DFT results

DFT (r2SCAN) predicts that the strontium manganese gallium germanide SrMn2GaGe (I4mm, #107) has a density of 5.49 g/cm³, an energy above competing phases of 30 meV/atom, a cohesive energy of 3.41 eV/atom and a states at Fermi level of 0.44 per eV per atom.